{"compound": "GaIr₄Sc₃", "space_group": "Pmmm", "method": "DFT (r2SCAN)", "real part ε1 of the complex permittivity for 633 nm light": -2.5, "imaginary part of the relative permittivity at 633 nm": 15}
{"compound": "NiP₄Ru₃", "space_group": "Pm", "method": "DFT (r2SCAN)", "real part ε1 of the complex permittivity for 633 nm light": 10, "imaginary part of the relative permittivity at 633 nm": 19}
{"compound": "BaIn₂IrZn", "space_group": "P4/mmm", "method": "DFT (r2SCAN)", "real part ε1 of the complex permittivity for 633 nm light": 11, "imaginary part of the relative permittivity at 633 nm": 17}
{"compound": "SrPd6Bi4", "space_group": "P-6m2", "method": "DFT (r2SCAN)", "real part ε1 of the complex permittivity for 633 nm light": -5.9, "imaginary part of the relative permittivity at 633 nm": 12}
{"compound": "Cu₃Y₂Zn₄", "space_group": "Fmmm", "method": "DFT (r2SCAN)", "real part ε1 of the complex permittivity for 633 nm light": -14, "imaginary part of the relative permittivity at 633 nm": 23}
{"compound": "Co2TaTe6", "space_group": "C2/m", "method": "r2SCAN+rVV10", "real part ε1 of the complex permittivity for 633 nm light": 2.1, "imaginary part of the relative permittivity at 633 nm": 17}
{"compound": "GaSr₃Zn", "space_group": "Cmcm", "method": "r2SCAN+rVV10", "real part ε1 of the complex permittivity for 633 nm light": -8.5, "imaginary part of the relative permittivity at 633 nm": 11}
{"compound": "Ag", "space_group": "R-3m", "method": "DFT (r2SCAN)", "real part ε1 of the complex permittivity for 633 nm light": -18, "imaginary part of the relative permittivity at 633 nm": 2.5}